crystal  space group  functional  remark  result
calcium gallium germanide (Ca2Ga7Ge)  P-4m2  r2SCAN  -  unit-cell volume (Z = 1) 201.8 Å³
intermetallic SrYPd4  F-43m  r2SCAN  -  conventional cell volume (24 atoms) 465.6 Å³; volume per atom 19.40 Å³
2H-MoSSe  -  GFN1-xTB (tight binding)  doubtful: it relaxed to a cell whose proportions differ from the given one's by over 8%  volume of the unit cell (Z = 2) 113.4 Å³
F3O3Tl3W  Cm  r2SCAN+rVV10  -  conventional cell volume 357.0 Å³; number of formula units Z 2
rocksalt stannous telluride  Fm-3m  BEEF-vdW  -  unit cell volume 272.7 Å³; number of formula units Z 4
mercury zinc sulfide (HgZnS2)  R3m  MS-B86bl  doubtful: the cell isn't fully relaxed  unit cell volume (hexagonal axes, 24 atoms) 556.3 Å³
GaAl2N3  Cmc21  r2SCAN  -  volume of the unit cell (Z = 4) 257.3 Å³; volume per atom 10.72 Å³
O5SeTi6  P-62m  r2SCAN  -  volume of the unit cell 130.6 Å³; number of atoms in the cell 12
HfSSe3Sn  Pm  r2SCAN+rVV10  -  unit cell volume (Z = 1) 152.2 Å³
magnesium tantalum nitride (Mg2TaN3)  C2/c  HSE06  -  volume of the conventional unit cell 293.2 Å³; number of atoms in the cell 24; volume per atom 12.22 Å³
barium cadmium titanium selenide (BaCdTiSe4)  P21/m  r2SCAN  -  cell volume 411.6 Å³; number of atoms in the cell 14
Ga2Al3PAs4  Imm2  PET-MAD-S 1.6 (machine-learned potential)  -  cell volume 447.4 Å³; number of formula units Z 2
Ca2MnTaO6  P21/c  r2SCAN+U  -  volume of the unit cell (Z = 2) 233.4 Å³; volume per atom 11.67 Å³
intermetallic Mo3Pd5  Pmm2  PET-OMat-S (machine-learned potential)  -  cell volume (8 atoms) 123.1 Å³; volume per atom 15.39 Å³
Gd2C  R-3m  PBEsol  -  cell volume V (hexagonal axes, Z = 3) 204.0 Å³
indium aluminum arsenide (In2AlAs3)  Cc  MACE-MPA-0 (machine-learned potential)  -  unit cell volume 656.5 Å³; number of atoms in the cell 24
Mn2InTaO6  R3  r2SCANh  -  cell volume V (hexagonal axes, 30 atoms) 352.8 Å³
TmCoO3 (thulium cobaltite)  Pnma  r2SCAN+U  -  volume of the conventional unit cell 198.8 Å³; number of atoms in the cell 20; volume per atom 9.940 Å³
Cs2CdNiF6  P4/mmm  PBE+U  -  unit cell volume (10 atoms) 171.6 Å³; volume per atom 17.16 Å³
Sr2FeGeO6  Fm-3m  r2SCAN+U  -  conventional cell volume 453.6 Å³; number of atoms in the cell 40
Bi3ClO4  C2/c  BEEF-vdW  -  volume of the unit cell (32 atoms) 650.9 Å³; volume per atom 20.34 Å³
intermetallic W5Mo4  I4/mmm  EAM (force field)  -  unit cell volume (Z = 2) 285.0 Å³
NiAs-type PtSn  P63/mmc  r2SCAN  -  conventional cell volume 81.32 Å³; number of formula units Z 2
ZnGeN2 (zinc germanium dinitride)  P3m1  PBE  -  unit cell volume (4 atoms) 48.42 Å³; volume per atom 12.10 Å³